Compound & Space group & Theory & Volume of the unit cell [Å³] & Number of formula units Z \\
\hline
HfMg$_3$Cs$_2$Se$_6$ & P2$_1$/c & r2SCAN+rVV10 & 691.9 & 2 \\